Simulation summary

compound & symmetry & method & remark & formation energy per atom [eV per atom] \\
\hline
cubic Hf$_{7}$Ta & Im$\bar{3}$m & hybrid DFT (HSE06) & - & 0.30 \\
CrFe & Pmma & RPA@r2SCAN & doubtful: it includes the strain energy of another functional's geometry & 0.22 \\
orthorhombic NbV$_{3}$Mn$_{4}$ & Pmmm & DFT (r2SCAN) & - & -0.13 \\
RbAgPdF5 & Imma & DFT (r2SCAN) & - & -1.82 \\
rhombohedral Y$_{6}$BeI$_{12}$ & R$\bar{3}$ & DFT (r2SCAN) & - & -1.40 \\
monoclinic InAsS & P2$_{1}$/m & PET-OMat-S (machine-learned potential) & - & -0.32 \\
cubic ZrTi$_{2}$Nb & F$\bar{4}$3m & DFT (r2SCAN) & - & 0.10 \\
Cd₄SSeTe₂ & I4̄2m, no. 121 & hybrid DFT (HSE06) & doubtful: it includes the strain energy of another functional's geometry & -0.64 \\
rhombohedral CaAg$_{4}$Sb$_{2}$ & R$\bar{3}$m & DFT (r2SCAN) & - & -0.32 \\
triclinic Ag$_{3}$V$_{4}$O$_{12}$ & P1 & r2SCAN+U+rVV10 & - & -1.75 \\
rhombohedral Zr$_{4}$SnS$_{8}$ & R$\bar{3}$m & DFT (r2SCAN) & - & -1.59 \\
rhombohedral YAgSeTe & R$\bar{3}$m & DFT (PBEsol) & - & -1.05 \\